Simulation summary

crystal & space group & case & experimental value & theory & result \\
\hline
monoclinic Ca$_{2}$MgMoO$_{6}$ & P2$_{1}$/c & - & - & r2SCAN, harmonic & high-to-low edge ratio of the lowest-lying vibrational band gap at the r2SCAN level (1 if no gap opens) 1.02; ZPVE (r²SCAN) 66.6 meV/atom; vibrational contribution to the entropy at 298 K using the r²SCAN functional 183 J/(mol K) \\
monoclinic AsSSc & P2$_{1}$/m & - & - & r2SCAN, harmonic & high-to-low edge ratio of the lowest-lying vibrational band gap at the r2SCAN level (1 if no gap opens) 1; ZPVE (r²SCAN) 36.7 meV/atom; vibrational contribution to the entropy at 298 K using the r²SCAN functional 85.8 J/(mol K) \\
orthorhombic Cd$_{4}$Ge$_{2}$O$_{10}$ & Imm2 & - & - & r2SCAN, harmonic & high-to-low edge ratio of the lowest-lying vibrational band gap at the r2SCAN level (1 if no gap opens) 1.05; ZPVE (r²SCAN) 62.8 meV/atom; vibrational contribution to the entropy at 298 K using the r²SCAN functional 410 J/(mol K) \\
Ba3SiO5 & I4/mcm & - & - & r2SCAN, harmonic & high-to-low edge ratio of the lowest-lying vibrational band gap at the r2SCAN level (1 if no gap opens) 1.17; ZPVE (r²SCAN) 57.1 meV/atom; vibrational contribution to the entropy at 298 K using the r²SCAN functional 248.4 J/(mol K) \\
triclinic Ag$_{2}$F$_{5}$ & P$\bar{1}$ & - & - & harmonic phonons (r2SCAN, with PBEsol+U's Born charges) & high-to-low edge ratio of the lowest-lying vibrational band gap at the r2SCAN level (1 if no gap opens) 1.1; ZPVE (r²SCAN) 45.3 meV/atom; vibrational contribution to the entropy at 298 K using the r²SCAN functional 203.7 J/(mol K); harmonic heat capacity C$_{V}$ at 298 K (r2SCAN) 151.2 J/(mol K) \\
rhombohedral Cu$_{4}$Ga$_{2}$Zn$_{3}$ & R$\bar{3}$m & - & - & r2SCAN, harmonic & high-to-low edge ratio of the lowest-lying vibrational band gap at the r2SCAN level (1 if no gap opens) 1; ZPVE (r²SCAN) 27.4 meV/atom; vibrational contribution to the entropy at 298 K using the r²SCAN functional 329.4 J/(mol K) \\
NaCl-type scandium monoxide (ScO) & - & at: X & - & r2SCAN, harmonic & high-to-low edge ratio of the lowest-lying vibrational band gap at the r2SCAN level (1 if no gap opens) 1.42; ZPVE (r²SCAN) 57.5 meV/atom; vibrational contribution to the entropy at 298 K using the r²SCAN functional 39.6 J/(mol K); lowest phonon frequency at the X point (r2SCAN, imaginary frequencies shown as negative) 123 1/cm \\
monoclinic O$_{5}$Sc$_{6}$ & C2/m & - & - & r2SCAN, harmonic & high-to-low edge ratio of the lowest-lying vibrational band gap at the r2SCAN level (1 if no gap opens) 1.24; ZPVE (r²SCAN) 56.4 meV/atom; vibrational contribution to the entropy at 298 K using the r²SCAN functional 217 J/(mol K) \\
CaNi2O4 & Pnma & - & - & r2SCAN, harmonic & high-to-low edge ratio of the lowest-lying vibrational band gap at the r2SCAN level (1 if no gap opens) 1; ZPVE (r²SCAN) 63.2 meV/atom; vibrational contribution to the entropy at 298 K using the r²SCAN functional 125.3 J/(mol K); r2SCAN harmonic volumetric specific heat at 298 K 3.37 MJ/(m³·K) \\
orthorhombic AlB$_{12}$C$_{6}$N$_{10}$ & Amm2 & - & - & r2SCAN+rVV10, harmonic & high-to-low edge ratio of the lowest-lying vibrational band gap at the r2SCAN level (1 if no gap opens) 1; ZPVE (r²SCAN) 152.4 meV/atom; vibrational contribution to the entropy at 298 K using the r²SCAN functional 220 J/(mol K) \\
NiRh2Zn3 & P-3m1 & - & - & r2SCAN, harmonic & high-to-low edge ratio of the lowest-lying vibrational band gap at the r2SCAN level (1 if no gap opens) 1; ZPVE (r²SCAN) 32.5 meV/atom; vibrational contribution to the entropy at 298 K using the r²SCAN functional 189.6 J/(mol K) \\
Cu2InBS4 & I-42m & - & - & r2SCAN, harmonic & high-to-low edge ratio of the lowest-lying vibrational band gap at the r2SCAN level (1 if no gap opens) 1.39; ZPVE (r²SCAN) 48.6 meV/atom; vibrational contribution to the entropy at 298 K using the r²SCAN functional 216.0 J/(mol K) \\
rhombohedral PdSnTe$_{3}$ & R$\bar{3}$m & - & - & r2SCAN+rVV10, harmonic & high-to-low edge ratio of the lowest-lying vibrational band gap at the r2SCAN level (1 if no gap opens) 1.05; ZPVE (r²SCAN) 19.9 meV/atom; vibrational contribution to the entropy at 298 K using the r²SCAN functional 222.0 J/(mol K) \\
trigonal AlCo$_{2}$Ge$_{2}$ & P3m1 & - & - & r2SCAN+rVV10, harmonic & high-to-low edge ratio of the lowest-lying vibrational band gap at the r2SCAN level (1 if no gap opens) 1.15; ZPVE (r²SCAN) 40.7 meV/atom; vibrational contribution to the entropy at 298 K using the r²SCAN functional 134.0 J/(mol K) \\
orthorhombic BPd$_{2}$ & Pbcn & - & - & r2SCAN, harmonic & high-to-low edge ratio of the lowest-lying vibrational band gap at the r2SCAN level (1 if no gap opens) 1.81; ZPVE (r²SCAN) 48.2 meV/atom; vibrational contribution to the entropy at 298 K using the r²SCAN functional 85.8 J/(mol K) \\
tetragonal BaN$_{2}$Zr & P4/nmm & - & - & r2SCAN, harmonic & high-to-low edge ratio of the lowest-lying vibrational band gap at the r2SCAN level (1 if no gap opens) 1; ZPVE (r²SCAN) 53.8 meV/atom; vibrational contribution to the entropy at 298 K using the r²SCAN functional 103.6 J/(mol K) \\
rhombohedral Be$_{8}$CoNi$_{4}$ & R$\bar{3}$m & - & - & r2SCAN, harmonic & high-to-low edge ratio of the lowest-lying vibrational band gap at the r2SCAN level (1 if no gap opens) 1.02; ZPVE (r²SCAN) 71.4 meV/atom; vibrational contribution to the entropy at 298 K using the r²SCAN functional 207 J/(mol K); r2SCAN harmonic volumetric specific heat at 298 K 3.62 MJ/(m³·K) \\
hexagonal lanthanum oxide (La2O3) & - & - & standard entropy = 127.32 J/(mol K) (298 K) & r2SCAN, harmonic & high-to-low edge ratio of the lowest-lying vibrational band gap at the r2SCAN level (1 if no gap opens) 1; ZPVE (r²SCAN) 47.0 meV/atom; vibrational contribution to the entropy at 298 K using the r²SCAN functional 132.0 J/(mol K) \\
monoclinic Sb$_{3}$Se$_{6}$Y & P2$_{1}$/m & - & - & r2SCAN+rVV10, harmonic & high-to-low edge ratio of the lowest-lying vibrational band gap at the r2SCAN level (1 if no gap opens) 1; ZPVE (r²SCAN) 22.3 meV/atom; vibrational contribution to the entropy at 298 K using the r²SCAN functional 420 J/(mol K) \\
trigonal GeO$_{6}$SrTe & P312 & - & - & r2SCAN, harmonic & high-to-low edge ratio of the lowest-lying vibrational band gap at the r2SCAN level (1 if no gap opens) 1.12; ZPVE (r²SCAN) 73.6 meV/atom; vibrational contribution to the entropy at 298 K using the r²SCAN functional 162.0 J/(mol K) \\
orthorhombic Ag$_{2}$GeS$_{2}$Te & Imm2 & - & - & r2SCAN, harmonic & high-to-low edge ratio of the lowest-lying vibrational band gap at the r2SCAN level (1 if no gap opens) 1.12; ZPVE (r²SCAN) 28.4 meV/atom; vibrational contribution to the entropy at 298 K using the r²SCAN functional 248.4 J/(mol K) \\
hexagonal CaCu$_{2}$Ga & P6$_{3}$/mmc & element: Ga & - & r2SCAN, harmonic & high-to-low edge ratio of the lowest-lying vibrational band gap at the r2SCAN level (1 if no gap opens) 1; ZPVE (r²SCAN) 27.6 meV/atom; vibrational contribution to the entropy at 298 K using the r²SCAN functional 144.4 J/(mol K); centroid of the Ga-projected phonon DOS calculated with r2SCAN 151 1/cm; ⟨F⟩_Ga (r²SCAN) 118 N/m; single-axis r.m.s. atomic displacement √⟨u²⟩ of Ga at T = 0 K (r2SCAN meta-GGA) 0.0467 angstrom \\
monoclinic BN$_{2}$Zr$_{4}$ & C2/m & - & - & r2SCAN, harmonic & high-to-low edge ratio of the lowest-lying vibrational band gap at the r2SCAN level (1 if no gap opens) 1.59; ZPVE (r²SCAN) 59.4 meV/atom; vibrational contribution to the entropy at 298 K using the r²SCAN functional 142.8 J/(mol K) \\
tetragonal AgBHg$_{2}$Se$_{4}$ & I$\bar{4}$ & - & - & r2SCAN, harmonic & high-to-low edge ratio of the lowest-lying vibrational band gap at the r2SCAN level (1 if no gap opens) 1.11; ZPVE (r²SCAN) 30.4 meV/atom; vibrational contribution to the entropy at 298 K using the r²SCAN functional 338.4 J/(mol K) \\
rhombohedral Ba$_{5}$MgMo$_{2}$O$_{15}$Sc$_{2}$ & R$\bar{3}$m & - & - & r2SCAN, harmonic & high-to-low edge ratio of the lowest-lying vibrational band gap at the r2SCAN level (1 if no gap opens) 1.06; ZPVE (r²SCAN) 57.9 meV/atom; vibrational contribution to the entropy at 298 K using the r²SCAN functional 565 J/(mol K) \\
orthorhombic LiMg$_{3}$Zn & Cmcm & - & - & r2SCAN, harmonic & high-to-low edge ratio of the lowest-lying vibrational band gap at the r2SCAN level (1 if no gap opens) 1.3; ZPVE (r²SCAN) 37.3 meV/atom; vibrational contribution to the entropy at 298 K using the r²SCAN functional 148.5 J/(mol K) \\
monoclinic AgCo$_{2}$Se$_{4}$ & C2/m & - & - & r2SCAN+rVV10, harmonic & high-to-low edge ratio of the lowest-lying vibrational band gap at the r2SCAN level (1 if no gap opens) 1.09; ZPVE (r²SCAN) 33.3 meV/atom; vibrational contribution to the entropy at 298 K using the r²SCAN functional 228.9 J/(mol K) \\
orthorhombic AsTe$_{3}$Y$_{4}$ & Cmmm & - & - & r2SCAN, harmonic & high-to-low edge ratio of the lowest-lying vibrational band gap at the r2SCAN level (1 if no gap opens) 1; ZPVE (r²SCAN) 23.0 meV/atom; vibrational contribution to the entropy at 298 K using the r²SCAN functional 323.2 J/(mol K) \\
hexagonal AlC$_{2}$Nb$_{4}$ & P6$_{3}$/mmc & - & - & r2SCAN, harmonic & high-to-low edge ratio of the lowest-lying vibrational band gap at the r2SCAN level (1 if no gap opens) 1.16; ZPVE (r²SCAN) 61.1 meV/atom; vibrational contribution to the entropy at 298 K using the r²SCAN functional 142.8 J/(mol K) \\
Sc3PtZn2 & P-3m1 & element: Pt & - & r2SCAN, harmonic & high-to-low edge ratio of the lowest-lying vibrational band gap at the r2SCAN level (1 if no gap opens) 1.05; ZPVE (r²SCAN) 28.0 meV/atom; vibrational contribution to the entropy at 298 K using the r²SCAN functional 221.4 J/(mol K); centroid of the Pt-projected phonon DOS calculated with r2SCAN 66 1/cm; ⟨F⟩_Pt (r²SCAN) 57 N/m; single-axis r.m.s. atomic displacement √⟨u²⟩ of Pt at T = 0 K (r2SCAN meta-GGA) 0.0384 angstrom \\
ZnGa3Ge2As3Te & P-3m1 & - & - & r2SCAN+rVV10, harmonic & high-to-low edge ratio of the lowest-lying vibrational band gap at the r2SCAN level (1 if no gap opens) 1; ZPVE (r²SCAN) 31.0 meV/atom; vibrational contribution to the entropy at 298 K using the r²SCAN functional 351 J/(mol K) \\
tetragonal Ge$_{2}$MgY$_{2}$ & P4/mbm & - & - & r2SCAN, harmonic & high-to-low edge ratio of the lowest-lying vibrational band gap at the r2SCAN level (1 if no gap opens) 1.05; ZPVE (r²SCAN) 30.0 meV/atom; vibrational contribution to the entropy at 298 K using the r²SCAN functional 165.5 J/(mol K) \\